* VTe2, isolated sheet, bilayer, one layer rotated by 180°, Te at the hollow site: rev-vdW-DF2 largest spin moment on one atom 0.910 μB
* γ-TiAl, at a pressure of 4 GPa: PBEsol volume 15.3 Å³ per atom
* Ba3SeF4 in #166: DD-r²SCANH with spin-orbit coupling excess of the least direct gap over the band gap by DD-r2SCANH 0.03 eV
* TiVSi2 in #71: PBE density of states within about 0.2 eV of the Fermi level 0.633 states/eV per atom, mean Fermi velocity 4.132 10⁵ m/s
* GaAs doped to 10^17.6 cm⁻³ with beryllium and grown at 600 °C with the anion chemical potential a fraction 0.5 of the way from the anion-poor to the anion-rich limit: HSE (33% exact exchange) defect and phase energies with PBEsol corrections in mass action supersaturation -0.684 eV
* NaW2O6 in #139: r2SCAN energy above competing phases -3 meV/atom, states at Fermi level 0.15 per eV per atom
* CaMn2Sb2 in P-3m1: PBEsol theoretical band gap 0.00 eV
* Cs2Re2S5 in #167: r²SCAN+rVV10 density 5.14 g/cm³, energy above competing phases 16 meV/atom, cohesive energy 4.61 eV/atom
* BN in #187, isolated sheet, 1-layer: LDA cleavage energy 0.16 J/m²
* GaOCl in #29: r²SCAN+D4 volume 19.7 Å³ per atom
* Co2SiSe4 in #50: r²SCAN+rVV10 net magnetic moment 0.00 μB per atom
* BaPbF6 in #148: PBEsol net magnetic moment 0.00 μB per atom
* ThAuSi in I41md: PBEsol with the coupling to phonons Sommerfeld coefficient γ 9.23 mJ/(mol K²)
* Rb2Pt3Se4 in Fmmm: PBE density 6.77 g/cm³, energy above competing phases -2 meV/atom, cohesive energy 3.87 eV/atom
* KAuMoO4 in #63: r²SCAN+rVV10 net magnetic moment 0.00 μB per atom
* Na3AgSn2O6 in #12, temperature: 300: Boltzmann equation in PET-MAD, on a structure that the potential relaxed and DFT didn't share of the lattice thermal conductivity that is tunnelling between modes at 300 K by the Boltzmann equation in a learned potential 7 %, share of the heat-carrying phonons' scattering that is by four-phonon collisions at 300 K by the Boltzmann equation in a learned potential 8 %, free path beyond which half of the heat is carried at 300 K by the Boltzmann equation in a learned potential 12.9 nm